Simulation summary

[DFT-HSE06] AlF₃ [P6₃22]: calculated bandgap = 10.51 eV [experiment: AlF3 (R-3c): band gap 11.0 eV (approximate value)]
[OFR2] Zr2TiMoSe8 [C2/m], sheet, 2 layers: calculated bandgap = 0.00 eV
[DFT-PBEsol] Ge₂N₂O [Cmc2₁]: calculated bandgap = 2.78 eV
[DFT-HSE06] Y6Au2Se3S [C2/m]: calculated bandgap = 0.00 eV